DFT results

| compound | space group | functional | result |
|---|---|---|---|
| Sc3Mg2 | P4/mmm | DFT-r2SCAN | hull distance 12 meV atom⁻¹; atomisation energy per atom 3.12 eV per atom; DOS(EF) 0.90 per eV per atom; bare linear specific-heat coefficient γb 10.65 mJ/(mol K²); mass per unit volume 2.57 g/cm^3 |
| CrPtV6 | No. 38 | DFT-r2SCAN | hull distance 82 meV atom⁻¹; atomisation energy per atom 4.85 eV per atom; DOS(EF) 0.70 per eV per atom; bare linear specific-heat coefficient γb 13.20 mJ/(mol K²); mass per unit volume 8.66 g/cm^3; ΔHf (incl. SOC) -0.203 eV per atom |
| LaMgNi2 | No. 194 | DFT-r2SCAN | hull distance 67 meV atom⁻¹; atomisation energy per atom 3.91 eV per atom; DOS(EF) 0.55 per eV per atom; bare linear specific-heat coefficient γb 5.16 mJ/(mol K²); mass per unit volume 5.96 g/cm^3 |
| TiNiRuIr | Pmmm | DFT-r2SCAN | hull distance 56 meV atom⁻¹; atomisation energy per atom 6.20 eV per atom; DOS(EF) 0.79 per eV per atom; bare linear specific-heat coefficient γb 7.48 mJ/(mol K²); mass per unit volume 12.53 g/cm^3; ΔHf (incl. SOC) -0.511 eV per atom |
| Ag2Ba3Pd2Zn4 | No. 164 | DFT-r2SCAN | hull distance 116 meV atom⁻¹; atomisation energy per atom 2.66 eV per atom; DOS(EF) 0.34 per eV per atom; bare linear specific-heat coefficient γb 8.9 mJ/(mol K²); mass per unit volume 6.29 g/cm^3 |
| AgAuTe | No. 12 | r2SCAN+rVV10 | hull distance 21 meV atom⁻¹; atomisation energy per atom 3.22 eV per atom; DOS(EF) 0.11 per eV per atom; bare linear specific-heat coefficient γb 0.78 mJ/(mol K²); mass per unit volume 9.90 g/cm^3; ΔHf (incl. SOC) -0.045 eV per atom |
| PdPt6Cu5 | P2/m | DFT-r2SCAN | hull distance 35 meV atom⁻¹; atomisation energy per atom 4.93 eV per atom; DOS(EF) 0.86 per eV per atom; bare linear specific-heat coefficient γb 24.4 mJ/(mol K²); mass per unit volume 15.99 g/cm^3; ΔHf (incl. SOC) -0.117 eV per atom |
| BaCa2Mg3 | No. 123 | DFT-r2SCAN | hull distance 37 meV atom⁻¹; atomisation energy per atom 1.95 eV per atom; DOS(EF) 0.95 per eV per atom; bare linear specific-heat coefficient γb 13.38 mJ/(mol K²); mass per unit volume 2.32 g/cm^3 |
| Fe4Nb5Si4 | No. 87 | DFT-r2SCAN | hull distance 16 meV atom⁻¹; atomisation energy per atom 5.88 eV per atom; DOS(EF) 0.44 per eV per atom; bare linear specific-heat coefficient γb 13.5 mJ/(mol K²); mass per unit volume 7.10 g/cm^3 |
| AgPd2Pt3 | No. 123 | DFT-r2SCAN | hull distance 38 meV atom⁻¹; atomisation energy per atom 4.70 eV per atom; DOS(EF) 1.13 per eV per atom; bare linear specific-heat coefficient γb 16.02 mJ/(mol K²); mass per unit volume 16.23 g/cm^3; ΔHf (incl. SOC) -0.013 eV per atom |
| CuHfPdZn | No. 216 | DFT-r2SCAN | hull distance 56 meV atom⁻¹; atomisation energy per atom 4.37 eV per atom; DOS(EF) 0.56 per eV per atom; bare linear specific-heat coefficient γb 5.28 mJ/(mol K²); mass per unit volume 11.22 g/cm^3; ΔHf (incl. SOC) -0.412 eV per atom |
| FeCu5 | Amm2 | DFT-r2SCAN | hull distance 98 meV atom⁻¹; atomisation energy per atom 3.92 eV per atom; DOS(EF) 0.49 per eV per atom; bare linear specific-heat coefficient γb 6.90 mJ/(mol K²); mass per unit volume 8.91 g/cm^3 |
| ErS2 | No. 129 | DFT-r2SCAN | hull distance 94 meV atom⁻¹; DOS(EF) 0.12 per eV per atom; bare linear specific-heat coefficient γb 0.87 mJ/(mol K²); mass per unit volume 6.69 g/cm^3 |
| AlCuNiTi | No. 216 | DFT-r2SCAN | hull distance 0.0 meV atom⁻¹; atomisation energy per atom 4.71 eV per atom; DOS(EF) 0.45 per eV per atom; bare linear specific-heat coefficient γb 4.24 mJ/(mol K²); mass per unit volume 6.35 g/cm^3 |
| HfTa3Co2 | Fmm2 | DFT-r2SCAN | hull distance 69 meV atom⁻¹; atomisation energy per atom 6.77 eV per atom; DOS(EF) 0.83 per eV per atom; bare linear specific-heat coefficient γb 11.82 mJ/(mol K²); mass per unit volume 14.73 g/cm^3; ΔHf (incl. SOC) -0.173 eV per atom |
| YAuIn2 | Cmcm | DFT-r2SCAN | hull distance 47 meV atom⁻¹; atomisation energy per atom 3.72 eV per atom; DOS(EF) 0.40 per eV per atom; bare linear specific-heat coefficient γb 3.80 mJ/(mol K²); mass per unit volume 9.35 g/cm^3; ΔHf (incl. SOC) -0.650 eV per atom |
| Ga2MnV | No. 123 | DFT-r2SCAN | hull distance 55 meV atom⁻¹; atomisation energy per atom 3.64 eV per atom; DOS(EF) 0.50 per eV per atom; bare linear specific-heat coefficient γb 4.72 mJ/(mol K²); mass per unit volume 7.20 g/cm^3 |
| Cu4Ge2Zr | No. 136 | DFT-r2SCAN | hull distance 10 meV atom⁻¹; atomisation energy per atom 4.43 eV per atom; DOS(EF) 0.35 per eV per atom; bare linear specific-heat coefficient γb 5.74 mJ/(mol K²); mass per unit volume 8.22 g/cm^3 |
| ordered PdTe1.5Se0.5 | No. 12 | r2SCAN+rVV10 | hull distance 73 meV atom⁻¹; atomisation energy per atom 3.46 eV per atom; DOS(EF) 0.37 per eV per atom; bare linear specific-heat coefficient γb 2.64 mJ/(mol K²); mass per unit volume 7.35 g/cm^3; ΔHf (incl. SOC) -0.272 eV per atom |
| Cu4PdZr | No. 216 | DFT-r2SCAN | hull distance 0.0 meV atom⁻¹; atomisation energy per atom 4.57 eV per atom; DOS(EF) 0.30 per eV per atom; bare linear specific-heat coefficient γb 4.32 mJ/(mol K²); mass per unit volume 9.29 g/cm^3 |
| AlAs4Sn2Zn | No. 121 | r2SCAN+rVV10 | hull distance 90 meV atom⁻¹; atomisation energy per atom 3.29 eV per atom; DOS(EF) 0.30 per eV per atom; bare linear specific-heat coefficient γb 5.76 mJ/(mol K²); mass per unit volume 5.05 g/cm^3; ΔHf (incl. SOC) -0.208 eV per atom |
| CaMg4 | No. 87 | DFT-r2SCAN | hull distance 67 meV atom⁻¹; atomisation energy per atom 1.80 eV per atom; DOS(EF) 0.43 per eV per atom; bare linear specific-heat coefficient γb 5.10 mJ/(mol K²); mass per unit volume 1.76 g/cm^3 |
| Hf3ZrC2Sb2 | P3m1 | DFT-r2SCAN | hull distance 56 meV atom⁻¹; atomisation energy per atom 6.49 eV per atom; DOS(EF) 0.44 per eV per atom; bare linear specific-heat coefficient γb 8.32 mJ/(mol K²); mass per unit volume 10.6 g/cm^3; ΔHf (incl. SOC) -0.850 eV per atom |
| ZrRhAu | P63/mmc | DFT-r2SCAN | hull distance 88 meV atom⁻¹; atomisation energy per atom 5.53 eV per atom; DOS(EF) 0.56 per eV per atom; bare linear specific-heat coefficient γb 3.99 mJ/(mol K²); mass per unit volume 12.46 g/cm^3; ΔHf (incl. SOC) -0.689 eV per atom |